First-principles data

W₂Ta₂Si₇Ge [I4mm] was studied in PET-MAD-S 1.6 (machine-learned potential), where its unit cell volume equals 335.3 Å³ and its number of formula units Z equals 2.
Within MACE-MPA-0 (machine-learned potential), TiMoCo₄ [R-3m] is found to have a unit cell volume (hexagonal axes) of 445.5 Å³ and a number of formula units Z of 6.
Na₃VOS₃ [R3m] was studied in HSE06+D3, where its cell volume (hexagonal axes) equals 444.7 Å³ and its number of atoms in the cell equals 24.
PbLa₂SnO₆ [R3] was studied in HSE06 hybrid DFT, where its conventional cell volume (hexagonal axes) equals 490.1 Å³ and its number of formula units Z equals 3.
NbIr [P4/mmm] was studied in MACE-MPA-0 (machine-learned potential), where its unit cell volume (2 atoms) equals 32.43 Å³ and its volume per atom equals 16.22 Å³.
Within r2SCAN+rVV10, Hg₃SiTe₂F₆ [C2/m] is found to have a cell volume (24 atoms) of 456.0 Å³.
Within PET-OMat-S (machine-learned potential), Cu₄Zn₅ [I4/mmm] (remark: doubtful: it relaxed to a cell whose proportions differ from the given one's by over 8%) is found to have a unit cell volume of 236.7 Å³ and a number of atoms in the cell of 18.
SrZrO2I2 [P4mm] was studied in PBE+D3(BJ), where its unit cell volume (Z = 1) equals 138.8 Å³.
Within HSE06 hybrid DFT, CoSn [Pm-3m] is found to have a volume of the conventional unit cell (Z = 1) of 31.17 Å³.
KScTe₂ [R-3m] was studied in AM05, where its unit-cell volume (hexagonal axes) equals 382.9 Å³ and its number of atoms in the cell equals 12.
PdNi₃Ge₄ [Pm] was studied in DFT (PBEsol), where its cell volume V (8 atoms) equals 110.6 Å³.
Within revTPSS, NbWGe₂Si₂ [P4mm] is found to have a cell volume of 87.81 Å³ and a number of formula units Z of 1.
Within HSE06 hybrid DFT, Al₄NbC₅ [I4/m] is found to have a volume of the unit cell (20 atoms) of 199.0 Å³.
Within r2SCAN meta-GGA, PbCdF₆ [R-3] is found to have a volume of the unit cell (hexagonal axes, Z = 3) of 375.1 Å³.
beta-yttrium fluoride was studied in HSE06 hybrid DFT, where its volume of the conventional unit cell equals 197.9 Å³ and its number of atoms in the cell equals 16.
Within r2SCAN+U, MnSbO₄ [P2₁/c] is found to have a unit cell volume of 135.1 Å³ and a number of formula units Z of 2.
Within r2SCAN meta-GGA, RbBiO2 [C2/c] is found to have a unit-cell volume (Z = 4) of 341.8 Å³.
Within MS0, SrPtBr₆ [R-3] is found to have a unit cell volume (hexagonal axes) of 755.0 Å³ and a number of atoms in the cell of 24.
MgCd₅Se₃Te₃ [Pm] was studied in r2SCAN meta-GGA, where its unit-cell volume equals 378.8 Å³ and its number of formula units Z equals 1.
Within r2SCAN meta-GGA, Ni₃HgAlGa [Pmmm] is found to have a unit cell volume of 155.8 Å³, a number of formula units Z of 2 and a volume per atom of 12.98 Å³.
Hf₆AuSn [Pm-3] was studied in PET-OMat-S (machine-learned potential), where its cell volume equals 168.5 Å³ and its number of formula units Z equals 1.
Within DFT-LDA, 21R-silicon carbide is found to have a cell volume V (hexagonal axes, 42 atoms) of 423.1 Å³.
Within DFT (PBE), TlReS4 [I41/amd] is found to have a volume of the unit cell of 756.8 Å³, a number of atoms in the cell of 24 and a volume per atom of 31.53 Å³.
Within r2SCAN+U, Fe₇Nb(PO₄)₁₂ [P1] is found to have a unit cell volume (68 atoms) of 882.0 Å³ and a volume per atom of 12.97 Å³.
Within r2SCAN meta-GGA, GaAlNP [Cc] is found to have a unit cell volume of 239.5 Å³ and a number of atoms in the cell of 16.
Within r2SCAN meta-GGA, Mn5Si3-type Zr₅Si₃ is found to have a volume of the unit cell of 308.2 Å³ and a number of formula units Z of 2.
CoNiAu₂Sn₈ [I4/mmm] was studied in DFT (PBEsol), where its unit-cell volume equals 531.1 Å³ and its number of formula units Z equals 2.
ordered K₀.₅Na₀.₅Au [P4/mmm] was studied in MACE-MPA-0 (machine-learned potential), where its volume of the conventional unit cell (4 atoms) equals 108.0 Å³.
Within DFT (PBE), HoMn₂CSb [Cmcm] is found to have a conventional cell volume (Z = 4) of 324.0 Å³.
Eu₂Pt₃Si₅ [Ibam] was studied in PBE+U, where its unit-cell volume (Z = 4) equals 723.6 Å³.
CdZnS₂ [P-4m2] was studied in DFT (PBEsol), where its unit cell volume equals 175.0 Å³, its number of formula units Z equals 2 and its volume per atom equals 21.88 Å³.
Within PET-OMat-S (machine-learned potential), Ge₃Si [P3m1] is found to have a cell volume V of 91.49 Å³ and a number of formula units Z of 1.